Simulation summary

Crystal  Space group  Theory  Result
CaAg2Zn3  P6/mmm  r2SCAN  cell volume V (Z = 1) 110.4 Å³
HgTe4  P3121  r2SCAN+rVV10  conventional cell volume 489.9 Å³; number of atoms in the cell 15
CsRbMnI6  F-43m  AM05+U  cell volume 1488 Å³; number of formula units Z 4
NH4H2PBr2  C2/m  r2SCAN+D4  volume of the unit cell 608.0 Å³; number of atoms in the cell 40; volume per atom 15.20 Å³
AgIn2  I4/mmm  PBE  unit-cell volume (Z = 2) 139.0 Å³; volume per atom 23.17 Å³
Ga5PN2Sb2  R3m  r2SCAN  unit cell volume (hexagonal axes, 30 atoms) 588.8 Å³
Al3GaAs4  P-43m  PBE  volume of the unit cell 189.5 Å³; number of formula units Z 1
cubic BaZrO3  Pm-3m  PBEsol  volume of the unit cell (Z = 1) 73.07 Å³
MgBeZn2S4  R3m  LDA  unit-cell volume (hexagonal axes) 435.4 Å³; number of formula units Z 3
BaAl2S4  Cccm  PET-MAD-S 1.6+D3(BJ) (machine-learned potential)  unit cell volume (Z = 4) 708.6 Å³
LiCu2P  P-3m1  r2SCAN  unit cell volume 103.6 Å³; number of atoms in the cell 8
TiPo  P63/mmc  PBEsol  cell volume V 90.21 Å³; number of formula units Z 2
Hg2SeTe  P3m1  PET-OMAD-S (machine-learned potential)  conventional cell volume 126.8 Å³; number of atoms in the cell 4; volume per atom 31.71 Å³
PtNi7  P-6m2  SevenNet-0 (machine-learned potential)  unit cell volume 91.98 Å³; number of formula units Z 1
Sb  Imma  r2SCAN+rVV10  unit-cell volume 121.8 Å³; number of atoms in the cell 4
ilmenite NiTiO3  -  CHGNet 0.3.0 (machine-learned potential)  volume of the conventional unit cell (hexagonal axes) 311.3 Å³; number of atoms in the cell 30
TiTaRe2  Fm-3m  r2SCAN+rVV10  cell volume V (Z = 4) 247.7 Å³
VW4O12  Immm  r2SCAN  unit-cell volume 417.2 Å³; number of atoms in the cell 34; volume per atom 12.27 Å³
TaMo  Pm-3m  LDA  volume of the unit cell 31.87 Å³; number of atoms in the cell 2
SnZrF6  Fm-3m  PBEsol  volume of the conventional unit cell 680.9 Å³; number of atoms in the cell 32
Al6N2P2SbAs  P1  r2SCAN  unit cell volume (Z = 1) 214.8 Å³
antiperovskite Mg3BiN  -  r2SCAN  volume of the conventional unit cell 84.50 Å³; number of formula units Z 1
TiCd2Sn  P4/mmm  HSE06  unit cell volume 80.09 Å³; number of formula units Z 1; volume per atom 20.02 Å³
SrPdRuGe2  I-4m2  r2SCAN+rVV10  volume of the unit cell 190.9 Å³; number of formula units Z 2
Cr3Pd  Pm-3n  r2SCAN  unit cell volume 115.1 Å³; number of formula units Z 2; volume per atom 14.39 Å³
Ti9Ni2Ru18B8  P4/mbm  r2SCAN  cell volume V 909.5 Å³; number of formula units Z 2
PbIBr  P4/nmm  PBE  unit cell volume 228.8 Å³; number of atoms in the cell 6; volume per atom 38.13 Å³
chalcopyrite MgSiP2  -  HSE06+D3  conventional cell volume 320.6 Å³; number of atoms in the cell 16; volume per atom 20.04 Å³
GeSc2Te4  R-3m  rev-vdW-DF2  unit-cell volume (hexagonal axes, Z = 3) 630.0 Å³
2H-WTe2  -  r2SCAN+rVV10  unit cell volume (6 atoms) 154.1 Å³
Ti5Al2C3  R-3m  HISS  unit-cell volume (hexagonal axes, Z = 3) 385.2 Å³; volume per atom 12.84 Å³
Li2BaSnO4  I-42m  HSE06  volume of the conventional unit cell 223.9 Å³; number of atoms in the cell 16